DFT results

MgCu2-type ZrV2
functional: PBE0
remark: in its own antiferromagnetic order
net magnetization: 0.0 Bohr magnetons per atom

Mn4AlGeC2 (P-6m2, no. 187)
functional: DFT (r2SCAN)
net magnetization: 0.0 Bohr magnetons per atom